DFT results

La3BiO4Se3 (Amm2); r²SCAN (remark: elastically unstable); elastic constant (C44) 38.9 GPa; elastic constant (C55) -17.7 GPa; elastic constant (C66) 42.2 GPa
YScHg (P21/m); r²SCAN; elastic constant (C46) 1.2 GPa
ZnPSeS2 (C2/m); r2SCAN+rVV10; elastic constant (C46) -3.2 GPa
CaZn2GaSi (I-4m2); r²SCAN; elastic constant (C11) 104 GPa; elastic constant (C12) 47.6 GPa; elastic constant (C13) 45.2 GPa; elastic constant (C33) 145 GPa; elastic constant (C44) 32.2 GPa; elastic constant (C66) 43.8 GPa
MnGeTeO6 (P-31c); r2SCAN+U; elastic constant (C11) 319 GPa; elastic constant (C12) 143 GPa; elastic constant (C13) 69.5 GPa; elastic constant (C33) 160 GPa; elastic constant (C44) 46.8 GPa; elastic constant (C15) 1.9 GPa
DyBi2O4Cl (P4/mmm); r²SCAN; elastic constant (C11) 182 GPa; elastic constant (C12) 97.5 GPa; elastic constant (C13) 31.9 GPa; elastic constant (C33) 90.9 GPa; elastic constant (C44) 23.4 GPa; elastic constant (C66) 92.5 GPa
Zr4Ni2N (Fd-3m); r²SCAN; elastic constant (C11) 271 GPa; elastic constant (C12) 97.4 GPa; elastic constant (C44) 66.8 GPa
SrGe2As2 (P42mc); r2SCAN+rVV10; elastic constant (C11) 125 GPa; elastic constant (C12) 14.9 GPa; elastic constant (C13) 26.9 GPa; elastic constant (C33) 95.9 GPa; elastic constant (C44) 26.5 GPa; elastic constant (C66) 15.6 GPa
C7H8MnO7 (P3221); r2SCAN+rVV10; elastic constant (C11) 59.1 GPa; elastic constant (C12) 31.0 GPa; elastic constant (C13) 18.1 GPa; elastic constant (C33) 41.7 GPa; elastic constant (C44) 6.5 GPa; elastic constant (C14) 0.3 GPa
Sr3FeRhO6 (R-3c); r2SCAN+U; elastic constant (C11) 219 GPa; elastic constant (C12) 83.4 GPa; elastic constant (C13) 67.6 GPa; elastic constant (C33) 267 GPa; elastic constant (C44) 59.6 GPa; elastic constant (C14) 9.7 GPa
ordered SrHf0.5Zr0.5P2 (P2/m); r²SCAN; elastic constant (C44) 68.2 GPa; elastic constant (C55) 67.8 GPa; elastic constant (C66) 55.9 GPa; elastic constant (C15) -21.9 GPa; elastic constant (C25) 21.9 GPa; elastic constant (C35) 0.1 GPa
Sn3Bi2Sb6 (R-3m); r2SCAN+rVV10; elastic constant (C11) 86.2 GPa; elastic constant (C12) 18.8 GPa; elastic constant (C13) 27.5 GPa; elastic constant (C33) 48.0 GPa; elastic constant (C44) 32.7 GPa; elastic constant (C14) -16.4 GPa
ZrV2O6 (Cm); r2SCAN+U and HSE06; elastic constant (C44) 91.4 GPa; elastic constant (C55) 90.6 GPa; elastic constant (C66) 47.3 GPa; elastic constant (C15) 4.2 GPa; elastic constant (C25) -26.4 GPa; elastic constant (C35) -47.6 GPa
NaNO2 (Imm2); r²SCAN; elastic constant (C11) 37.2 GPa; elastic constant (C12) 24.4 GPa; elastic constant (C13) 11.7 GPa; elastic constant (C22) 79.2 GPa; elastic constant (C23) 15.0 GPa; elastic constant (C33) 71.4 GPa
NaLaSe2 (R-3m); r2SCAN+rVV10; elastic constant (C11) 84.1 GPa; elastic constant (C12) 25.3 GPa; elastic constant (C13) 22.5 GPa; elastic constant (C33) 48.5 GPa; elastic constant (C44) 21.6 GPa; elastic constant (C14) 3.7 GPa
NpMn2Ge2 (I4/mmm); r²SCAN; elastic constant (C11) 143 GPa; elastic constant (C12) 45.6 GPa; elastic constant (C13) 50.1 GPa; elastic constant (C33) 157 GPa; elastic constant (C44) 70.7 GPa; elastic constant (C66) 69.2 GPa
CaMg(TeO3)2 (C2/c); r²SCAN; elastic constant (C11) 57.3 GPa; elastic constant (C12) 33.5 GPa; elastic constant (C13) 15.1 GPa; elastic constant (C22) 65.6 GPa; elastic constant (C23) 21.5 GPa; elastic constant (C33) 92.5 GPa
CaLaGaO4 (Pnma); r²SCAN; elastic constant (C44) 47.8 GPa; elastic constant (C55) 52.3 GPa; elastic constant (C66) 44.1 GPa
YCuZn (P-6m2); r²SCAN; elastic constant (C11) 132 GPa; elastic constant (C12) 78.8 GPa; elastic constant (C13) 60.1 GPa; elastic constant (C33) 88.0 GPa; elastic constant (C44) 26.2 GPa
Zn5Ga2Al4 (C2/m); r²SCAN; elastic constant (C11) 72.5 GPa; elastic constant (C12) 59.7 GPa; elastic constant (C13) 50.0 GPa; elastic constant (C22) 131 GPa; elastic constant (C23) 57.5 GPa; elastic constant (C33) 116 GPa
CuAu6Zn (P4/mmm); r²SCAN; elastic constant (C11) 180 GPa; elastic constant (C12) 132 GPa; elastic constant (C13) 144 GPa; elastic constant (C33) 168 GPa; elastic constant (C44) 28.5 GPa; elastic constant (C66) 16.2 GPa
C11H17N5S2 (P-1); r2SCAN+rVV10; elastic constant (C44) 8.7 GPa; elastic constant (C55) 6.7 GPa; elastic constant (C66) 4.3 GPa; elastic constant (C14) 1.5 GPa; elastic constant (C15) 0.1 GPa; elastic constant (C16) -0.9 GPa
SrCaN (P21/m); r2SCAN+rVV10; elastic constant (C11) 88.9 GPa; elastic constant (C12) 25.7 GPa; elastic constant (C13) 5.3 GPa; elastic constant (C22) 90.1 GPa; elastic constant (C23) 3.9 GPa; elastic constant (C33) 52.0 GPa
Y8P4Se3 (C2/m); r²SCAN; elastic constant (C11) 188 GPa; elastic constant (C12) 26.0 GPa; elastic constant (C13) 28.2 GPa; elastic constant (C22) 183 GPa; elastic constant (C23) 30.8 GPa; elastic constant (C33) 182 GPa